DFT results

Crystal & Symmetry & Functional & Plasma frequency [eV] & r.m.s. Fermi speed [×10⁵ m/s] & Figure of merit ρ$_{0λ}$ [×10⁻¹⁶ Ω m²] & Smallest principal plasma frequency [eV] & max. plasma freq. [eV] & Resistivity–mean free path product along the best axis [×10⁻¹⁶ Ω m²] \\
\hline
As$_{4}$SbSn$_{3}$ & No. 65 & r²SCAN & 7.76 & 12.2 & 10.3 & 7.71 & 7.80 & 10.1 \\